{"formula": "ScRh6Ir", "sg": "Fm-3m", "xc": "r²SCAN", "net moment per formula unit [μB]": 0.00}
{"formula": "monoclinic Cu₇ZnTa₇TcN₁₆", "sg": "C2/m, no. 12", "xc": "r²SCAN", "remark": "the magnetic order is undecided", "total magnetic moment [μB/formula unit]": 3.00}
{"formula": "Rb2Te2", "sg": "P-62m", "xc": "r2SCAN+rVV10", "magnetic moment [μB/formula unit]": 0.00}
{"formula": "tetragonal Be₆BPO₄N₄", "sg": "P4̄2m, no. 111", "xc": "r2SCAN+rVV10", "net moment per formula unit [μB]": 0.00}
{"formula": "tetragonal FePdPt₂", "sg": "P4/mmm, no. 123", "xc": "rVV10", "remark": "other calculations of this phase find no net moment", "total magnetic moment per formula unit [μB]": 4.29}
{"formula": "tetragonal SrLaTiMoO₆", "sg": "I4̄, no. 82", "xc": "r²SCAN", "net magnetic moment [μB per formula unit]": 0.00}
{"formula": "tetragonal BaVNiP₂", "sg": "I4̄m2, no. 119", "xc": "PBEsol+SOC", "total magnetic moment per formula unit [μB]": 0.94}
{"formula": "cubic MgAg₆Cd", "sg": "Fm3̄m, no. 225", "xc": "r²SCAN", "total magnetic moment [μB per formula unit]": 0.00}
{"formula": "CsB3O5", "sg": "P212121", "xc": "r2SCAN+rVV10", "magnetic moment [μB/formula unit]": 0.00}
{"formula": "tetragonal Sc₂BeC₂", "sg": "I4/mmm, no. 139", "xc": "r²SCAN", "magnetic moment per formula unit [μB]": 0.00}
{"formula": "MgPd2Cu", "sg": "Fm-3m", "xc": "r²SCAN", "total magnetic moment [μB per formula unit]": 0.00}
{"formula": "orthorhombic KGaSb₄", "sg": "Pnma, no. 62", "xc": "r²SCAN", "net magnetic moment [μB per formula unit]": 0.00}
{"formula": "rhombohedral PBr₄", "sg": "R3̄m, no. 166", "xc": "r2SCAN+D4", "magnetic moment [μB per formula unit]": 0.00}
{"formula": "rhombohedral InMo₂Se₄", "sg": "R3̄m, no. 166", "xc": "r²SCAN", "magnetic moment [μB/formula unit]": 0.00}
{"formula": "cubic Ca₃AgO", "sg": "Pm3̄m, no. 221", "xc": "r²SCAN", "net magnetic moment [μB per formula unit]": 0.00}
{"formula": "monoclinic ZrMnAu₄", "sg": "C2/m, no. 12", "xc": "r2SCAN+rVV10", "remark": "another spin order may be lower", "total magnetic moment per formula unit [μB]": 4.43}
{"formula": "monoclinic Ca₂ZnSb₂O₈", "sg": "C2/m, no. 12", "xc": "r2SCAN+rVV10", "total spin moment [μB/formula unit]": 0.00}
{"formula": "hexagonal KTcCuH₉", "sg": "P6̄m2, no. 187", "xc": "r²SCAN", "magnetic moment [μB per formula unit]": 0.00}
{"formula": "tetragonal HoCoIn₅", "sg": "P4/mmm, no. 123", "xc": "GGA-PBE", "remark": "4f moments left out", "total spin moment [μB/formula unit]": 0.00}
{"formula": "rhombohedral Th₂Co₁₇", "xc": "r²SCAN", "net magnetic moment [μB/formula unit]": 25.76}
{"formula": "LiPdCuGe", "sg": "F-43m", "xc": "r²SCAN", "total magnetic moment per formula unit [μB]": 0.00}
{"formula": "VO2", "sg": "C2/m", "xc": "GGA-PBEsol", "magnetic moment [μB/formula unit]": 1.00}
{"formula": "Mg6Sc7Ti5S24", "sg": "P-3m1", "xc": "r²SCAN", "remark": "the magnetic order is undecided", "magnetic moment per formula unit [μB]": 5.00}
{"formula": "HfAlB4", "sg": "P6/mmm", "xc": "r²SCAN", "net moment [μB/formula unit]": 0.00}
{"formula": "cubic CoAg", "sg": "Pm3̄m, no. 221", "xc": "r²SCAN", "remark": "another spin order may be lower", "total spin moment per formula unit [μB]": 1.95}
{"formula": "monoclinic Na₃MnCPO₇", "sg": "P2₁/m, no. 11", "xc": "PBE0", "remark": "other calculations of this phase find no net moment", "total magnetic moment [μB per formula unit]": 5.00}
{"formula": "CaHgCd2", "sg": "Cmcm", "xc": "r²SCAN", "net magnetic moment [μB/formula unit]": 0.00}
{"formula": "hexagonal Zr₅Bi₃As", "sg": "P6₃/mcm, no. 193", "xc": "r²SCAN", "magnetic moment per formula unit [μB]": 0.00}
{"formula": "MnHfO3", "sg": "Pnma", "xc": "r2SCAN+U", "net magnetic moment [μB per formula unit]": 0.00}
{"formula": "tetragonal BaScF", "sg": "I4/mmm, no. 139", "xc": "r²SCAN", "net magnetic moment [μB/formula unit]": 0.02}
{"formula": "hexagonal TiCo₆Ge₆", "sg": "P6/mmm, no. 191", "xc": "r²SCAN", "remark": "the magnetic order is undecided", "M_tot per f.u. [μB]": 0.00}
{"formula": "orthorhombic MoO₂Cl₂·H₂O", "sg": "Pmn2₁, no. 31", "xc": "r2SCAN+D4", "magnetic moment [μB/formula unit]": 0.00}